| Formula | Symmetry | Functional | Result |
|---|---|---|---|
| BaCd2As2 | I4/mmm | HSEsol | conventional cell volume (Z = 2) 255.9 Å³; volume per atom 25.59 Å³ |
| beta-NaFeO2-type zinc germanium nitride | - | GGA-PBEsol | conventional cell volume 181.1 Å³; number of atoms in the cell 16 |